Calculated properties

We ran MS1 on Pb_{In} (site 1 of 2) in In3 O2 Y9 (space group P-3m1, no. 164) (1 in 6) (remark: doubtful: it includes the strain energy of another functional's geometry) and found that its substitutional energy is 0.11 eV.

When Cd substituting for Ta in TaMoN (space group P4/nmm) (1 in 8) is calculated with PET-MAD-S 1.6 (machine-learned potential), the substitutional energy is 3.39 eV.

When Mn_{V} in L12 VRh3 (1 in 8) is calculated with r²SCAN, the substitutional energy is 0.60 eV.

We ran HSE on Sb_{Te} in Ag2 Cd1 Sn1 Te4 (space group I-42m, no. 121) (1 in 16) (remark: doubtful: it includes the strain energy of another functional's geometry) and found that its substitutional energy is 1.30 eV.

We ran r²SCAN+SOC on Hf_{Sr} (next to 2 Mg and 5 Zn) in ordered SrMg0.25Zn0.75 (space group Pmm2, no. 25) (1 in 16) (remark: doubtful: it includes the strain energy of another functional's geometry) and found that its substitutional energy is 1.46 eV.

When Cu substituting for Ti in ZrTiTe4 (space group P2/m) (1 in 4) is calculated with rVV10, the substitutional energy is 2.81 eV.

We ran MS-B86bl on Au substituting for Al in AlN (space group F-43m) (1 in 16) and found that its substitutional energy is 7.71 eV.

When Zn_{Ga} in MAX-phase niobium gallium carbide (1 in 8) is calculated with r²SCAN+D3(BJ), the substitutional energy is 0.64 eV.

We ran SevenNet-0 (machine-learned potential) on Co substituting for Cu in PdCu2In (space group P4/mmm) (1 in 16) and found that its substitutional energy is 0.68 eV.

We ran r²SCAN on Lu_{Mo} in wolframite-type nickel(II) molybdate (space group P2/c, no. 13) (1 in 8) (remark: not the ground state) and found that its substitutional energy is 0.72 eV.

We ran r²SCAN-L on Ge_{Si} in P4 Si1 Sn1 Zn2 (space group I-4, no. 82) (1 in 5) (remark: doubtful: it includes the strain energy of another functional's geometry) and found that its substitutional energy is 0.42 eV.

When Ge_{Ga} in Ga1 Mg1 Pd2 (space group P63/mmc, no. 194) (1 in 8) is calculated with r²SCAN, the substitutional energy is 0.33 eV.

We ran vdW-DF2 on Lu substituting for Ag in chalcopyrite AgInSe2 (space group I-42d) (1 in 8) and found that its substitutional energy is -2.10 eV.

We ran r²SCAN+SOC on W_{Hf} (site 3 of 3) in C2 Hf3 N4 Ti3 (space group P3m1, no. 156) (1 in 12) and found that its substitutional energy is 2.79 eV.

When Sb substituting for Sn in SnGeSi2O8 (space group P2/m) (1 in 4) is calculated with HSE (remark: doubtful: it includes the strain energy of another functional's geometry), the substitutional energy is 3.12 eV.

We ran MACE-MPA-0 (machine-learned potential) on Al_{In} (4-fold site) in In2 Pt2 Sr1 (space group P-1, no. 2) (1 in 12) and found that its substitutional energy is -0.47 eV.